Calculated properties

With r²SCAN, we obtain for Ce2N2Se (space group P-3m1) (at 600 K) a cubic forces at classical thermal displacements percent of harmonic of 17, a four phonon percent of heat carrying phonons scattering of 10 and a tunnelling percent of conductivity of 3.
With r²SCAN, we obtain for Ca3PN (space group Pnma) (at 600 K) a cubic forces at classical thermal displacements percent of harmonic of 23, a four phonon percent of heat carrying phonons scattering of 18 and a tunnelling percent of conductivity of 31.
With r2SCAN+rVV10, we obtain for HfS2 (space group R-3m, rhombohedral) (absolute temperature 300 K) a cubic forces at classical thermal displacements percent of harmonic of 17, a four phonon percent of heat carrying phonons scattering of 10 and a tunnelling percent of conductivity of 1.
Calculations on SrVTeO6 (space group P-31c, trigonal) (absolute temperature 300 K) with r²SCAN yield a cubic forces at classical thermal displacements percent of harmonic of 15, a four phonon percent of heat carrying phonons scattering of 4 and a tunnelling percent of conductivity of 11.